Simulation summary

| Crystal | Symmetry | Method | Result |
|---|---|---|---|
| Li (110) grown on HfIr$_{3}$ (100), coincidence cell 4 | - | r²SCAN+rVV10 | work of separation 3.49 J/m²; shortest distance across 2.56 Å; contact potential -1.90 eV |
| C$_{13}$H$_{13}$NO$_{6}$ | P-1 | r²SCAN+rVV10 | distance to the next valence band 0.28 eV |